ZnWN2 (R3m) by r2SCAN+rVV10 -> cell volume (hexagonal axes, Z = 3) 125.0 Å³
Ti3RhCu (I4mm) by r²SCAN -> cell volume V (10 atoms) 150.0 Å³, volume per atom 15.00 Å³
Zr3Mn4Si4 (Immm) by r²SCAN -> volume of the conventional unit cell 343.4 Å³, number of formula units Z 2
BaAg2GeS4 (I222) by r2SCAN+rVV10 -> conventional cell volume (Z = 2) 373.0 Å³, volume per atom 23.31 Å³